Calculated properties

HSE06 run on Ta4NiTe4 in Pbam finished: sizes of the largest moments within atomic spheres (Ni) = 0.49 μB, sizes of the largest moments within atomic spheres (Ta) = 0.15 μB
PBEsol run on SrCa2LaRu in P4/mmm finished: formation energy = -0.01 eV/atom
r2SCAN+rVV10 run on RbCuS in Pnma finished: energy above hull = 29 meV/atom, cohesive energy = 3.51 eV/atom, density = 3.15 g/cm³
r2SCAN+U+rVV10 run on Na2Co2(C2O4)3·2H2O in P21/c finished: mean Bader charge (Na) = 0.90 e, mean Bader charge (Co) = 1.47 e, mean Bader charge (H) = 0.65 e, mean Bader charge (C) = 1.74 e, mean Bader charge (O) = -1.27 e